Computed values

With PET-OMat-S (machine-learned potential), we obtain for hcp hafnium (strained +4.5% in shear between [11̄00] and [112̄0]) a wavenumber of the lowest-lying optical phonon at the Brillouin zone centre (negative if imaginary) of 71.48 1/cm.
With hybrid DFT (HSE06), we obtain for Mg2SbSeI5 (space group Cm) a computed minimum direct band gap of 2.28 eV.
With PET-OMAD-S (machine-learned potential), we obtain for CsCl-type CdCa a volume of 27 A^3/atom.
With DFT (r2SCAN), we obtain for Pt₃Y₂ (space group Immm, no. 71) a volume of 21 A^3/atom.
Calculations on MgLi₄Se₃ (space group Imm2, no. 44) with hybrid DFT (HSE06) yield a computed energy gap of 4.0 eV.
With DFT (r2SCAN), we obtain for a neutral magnesium monovacancy (site 2 of 3) in Zn₄CdMg₃O₈ (space group Pm, no. 6) (supercell of 32 atoms) a computed largest eigenvalue gap in the neighborhood of the Fermi level of 1.819 eV and a computed highest occupied to lowest unoccupied eigenvalue gap of 0.000 eV.
With hybrid DFT (HSE06), we obtain for Rb2LiScF6 (space group Fm-3m) a net spin moment of 0.0 μB per atom.
Calculations on antifluorite lithium telluride with PET-OMAD-S (machine-learned potential) yield a wavenumber of the lowest-lying optical phonon at the Brillouin zone centre (negative if imaginary) of 252.5 1/cm.
Calculations on a (112)-oriented surface of LaSbSe (space group I4/mmm, no. 139) with r²SCAN+rVV10 yield a surface energy per unit area of 0.7 J/m².
With DFT (r2SCAN), we obtain for Au₂Pd₃La (space group P6/mmm, no. 191) a theoretical density of 12.11 g/cm^3, a cohesion energy of 4.50 eV per atom and a density of states at the Fermi level of 0.38 per eV per atom.
Calculations on PbZn₃Rh₂Mg₂ (space group P6₃/mmc, no. 194) (nonmagnetic calculation) with DFT (r2SCAN) yield a bulk elastic modulus of 78 GPa.
Calculations on a two-dimensional (2D) nanosheet of MoSe₂ (molybdenum diselenide) (bilayer, 180° twist, Se on top of Se) with PBE+D3(BJ) yield a cell length a of 3.280 Å, an average nearest-neighbor distance of 2.530 Å, a distance between the outermost atomic planes of 10.33 Å and a spacing d between monolayer centers in the bilayer of 6.977 Å.